Calculated properties

## tetragonal calcium tungsten oxide, (001) in-plane biaxial strain of +1.5%, no out-of-plane cell relaxation
r²SCAN results
computed bandgap: 4.6 eV

## InWHf2 [P4/mmm]
HISS results
lowest optical-branch frequency at the BZ center (negative for an imaginary mode): 92.02 cm-1

## PtRhMoTa [Pmmm]
r²SCAN results
ε_2^inter(3 eV): 21
ε_2^inter(5 eV): 14

## Sn2NiSrGe [I4mm]
r²SCAN results
modulus of rigidity: 36.9 GPa
elastic modulus: 94.3 GPa
Poisson's ratio ν: 0.28
mass density: 6.71 g/cc
K: 70.2 GPa
universal anisotropic index: 0.01

## MnTlSbI6 [P312]
HISS results
magnetic moment: 0.6 μB per atom

## GaMnRbF6 [P312]
r2SCAN+U shifted to the HSE06 gap results
E_onset (direct absorption, α = 1/μm): 7.21 eV
computed energy difference ΔE (absorption onset minus band gap): 2.13 eV
E_onset (direct absorption, α = 10/μm): 8.87 eV
α at 589 nm (direct transitions only): 0.00 per μm
limiting efficiency of a 0.5-micrometre-thick solar cell based on the direct absorption spectrum: 0.0 %

## CuNi3 [Pm-3m], 600 K
r²SCAN results
remark: metallic, and in good metals electrons carry most of the heat; by PBEsol, their part is 320 W/(m K) at 300 K; the lattice part leaves out scattering by electrons, so may be too high
phonon thermal conductivity (κ_ph): 11 W/(m K)
phonon thermal conductivity of the isotopically pure crystal: 11 W/(m K)
κ_L at 100 nm grain size: 9.7 W/(m K)
phonon thermal diffusivity D_ph: 2.9 mm²/s
ρc_v: 3.79 MJ/(m³ K)
anharmonic phonon line width in % of frequency (heat-capacity-weighted average): 1.9

## BaCa2Cu2Ge2 [R-3m]
r²SCAN results
ε_2^inter(0.5 eV): 5.5
ε_2^inter(0.75 eV): 7.2
ε_2^inter(1 eV): 7.5
ε_2^inter(1.25 eV): 5.3
ε_2^inter(1.5 eV): 4.7
ε_2^inter(2 eV): 17

## AgSrSCl [R-3m]
r2SCAN+rVV10 results
electron effective mass m*: 0.44 m_0

## Nb2Fe3Ru [P63/mmc]
r²SCAN results
formation enthalpy: -0.1 eV atom⁻¹

## GaCa3N3 [Cmcm]
r²SCAN results
computed bandgap: 0.8 eV

## sodium ditellurite [C2/c], Pr incorporated on the Na sublattice, at (0.17, 0.01, 0.71), Wyckoff 8f
r2SCAN with HSE06 band edges results
remark: further charges may be stable
full width at half maximum of the emission band at room temperature for hole capture at charge 0: 0.62 eV

## AlBiO3 [R-3]
r2SCAN + spin-orbit coupling results
valence-band spin-splitting energy: 0.00 meV
spin-splitting parameter α of the valence band: 0.00 eV Å
CB spin splitting: 0.00 meV
coefficient α of the linear-in-k spin splitting in the conduction band: 0.00 eV Å

## C5H11CuNO7S [P2_1]
r2SCAN+rVV10 results
energy above hull (E_hull): 147 meV/atom
cohesive energy E_c: 4.40 eV atom⁻¹
mass density: 2.09 g/cc

## Au4TiMg [P4/mmm]
r²SCAN results
formation enthalpy: -0.5 eV atom⁻¹

## PdBaS2 [Cmcm], ε_biax = -1% in the (001) plane
PBEsol results
remark: doubtful: the gap is so narrow that the bands may be inverted
directional harmonic mean hole mass ⟨1/m_h*⟩⁻¹: 1.037 m_0

## NdHg(110) contact to potassium fluoride (100), coincidence cell 2
r2SCAN+rVV10 with HSE06 band edges results
remark: this method failed a lab check: a barrier's change between two metals on one substrate; 4f levels left out
n-SBH: 0.921 eV
p-SBH: 7.48 eV

## PtRh12Fe3 [P4/mmm]
r²SCAN results
largest spin magnetic moment in an atom-centered sphere: 3.37 μB

## GaIr2Ta2Sb [I-42d]
r²SCAN results
strongest infrared line wavenumber: 195 cm-1
integrated IR intensity (strongest peak): 693 km/mol
combined IR intensity of all vibrational modes: 1905 km/mol
highest infrared-active longitudinal optical mode frequency: 236 cm-1

## Sn2AgYS4 [P2/m]
r²SCAN results
energy above hull (E_hull): 119 meV/atom
cohesive energy E_c: 4.07 eV atom⁻¹
mass density: 5.05 g/cc
ΔE_f with SOC: -0.901 eV atom⁻¹

## In3Rh2 [P-3m1]
LAK results
remark: doubtful: it includes the strain energy of another functional's geometry
formation enthalpy: -0.4 eV atom⁻¹

## BaCa2MgSi2O8 [P-3], Mg vacancy
r2SCAN with HSE06 band edges results
number of unpaired spins in charge state -1: 1
number of unpaired spins in charge state -2: 0.00

## Mg4ZrPt5 [P4/mmm]
r²SCAN results
Zr spin moment magnitude (with SOC): 0.23 μB

## Au2Ag9Ba3 [Immm]
r²SCAN results
number of electrons in occupied 5p states per Ba atom: 6.0
Ba 5p-band center vs. E_F (occupied states): -13.82 eV
number of electrons in occupied 4d states per Ag atom: 9.9
Ag 4d-band center vs. E_F (occupied states): -4.73 eV
number of electrons in occupied 5d states per Au atom: 9.8
Au 5d-band center vs. E_F (occupied states): -4.24 eV

## In3Ag3Ba [Pmmn]
r²SCAN results
volume per atom: 25 Å^3/atom

## Al2SbP [P-4m2]
optB88-vdW results
modulus of rigidity (Hill average): 36.54 GPa
modulus of elasticity (Hill average): 91.63 GPa
ΔE_mix vs. F-43m AlP and F-43m AlSb: 73.97 meV/atom
ν_H: 0.254
polycrystalline longitudinal sound velocity: 5.749 km/s
shear sound speed (polycrystalline): 3.301 km/s

## Bi4B4O14 [P-1]
r²SCAN results
electron effective mass m*: 9.40 m_0

## InV6Sb [Pm-3]
r²SCAN results
number of electrons in occupied 5s states per Sb atom: 1.5
Sb 5s-band center vs. E_F (occupied states): -11.08 eV
number of electrons in occupied 5p states per Sb atom: 3.8
Sb 5p-band center vs. E_F (occupied states): -4.55 eV

## tetragonal tungsten bronze Ta4TiBa3O15 [P4/mbm]
r²SCAN results
electron effective mass m*: 0.89 m_0

## Sn3Sc2N4 [R3m]
r2SCAN+rVV10 results
volume per atom: 15 Å^3/atom

## InRuLa [C2/m]
r²SCAN results
DOS(E_F): 0.63 per eV per atom

## RuNbB [Pmma], (100) slab, B-terminated, with Nb beneath and, on the other side, Ru-terminated, with RuNbB beneath
r²SCAN results
averaged surface energy E_surf: 3.00 J/m²
average tensile surface stress (τ_11 + τ_22)/2: 2.8 N/m